First-principles data

| compound | space group | case | theory | result |
|---|---|---|---|---|
| ZrCoNiZn | F-43m | -0.5% uniaxial strain along [111] | r2SCAN | min. optical phonon freq. at Γ (imag. as negative) 163.6 cm⁻¹ |
| SrMg2Ti2O7 | Imm2 | at 12 GPa | r2SCAN | min. optical phonon freq. at Γ (imag. as negative) -85.47 cm⁻¹; mean electronic dielectric constant ε_∞ 4.836; orientationally averaged refractive index in the long-wavelength limit 2.199 |
| Ga2Ag2SrBa | No. 164 | - | PBEsol | min. optical phonon freq. at Γ (imag. as negative) 62.20 cm⁻¹ |
| BaAg2SnO4 | I222 | - | PBEsol | min. optical phonon freq. at Γ (imag. as negative) 72.26 cm⁻¹ |
| IrCo3Nb4 | No. 139 | -1.5% axial strain in the [110] direction | r2SCAN | min. optical phonon freq. at Γ (imag. as negative) 51.95 cm⁻¹ |
| BaPtIn3 | I4mm | - | SevenNet-l3i5 (machine-learned potential) | min. optical phonon freq. at Γ (imag. as negative) 41.62 cm⁻¹ |
| H3S2 | No. 1 | - | HSE06+D3 | min. optical phonon freq. at Γ (imag. as negative) 40.91 cm⁻¹ |
| ZrTiTe4 | C2/m | +2.4% uniaxial strain along [100] | r²SCAN+D3(BJ) | min. optical phonon freq. at Γ (imag. as negative) 55.72 cm⁻¹ |